Simulation summary

rhombohedral manganese mononitride (MnN) in R3m, (0001) surface plane
functional: the study of adsorption in HSE06 (starting from r2SCAN's structures)
HSE06-calculated hydrogen adsorption energy ΔE_H: -1.55 eV

monoclinic AuAsTe in C2/m, (100) surface plane
functional: the study of adsorption in HSE06 (starting from r2SCAN+rVV10's structures)
HSE06-calculated hydrogen adsorption energy ΔE_H: 0.28 eV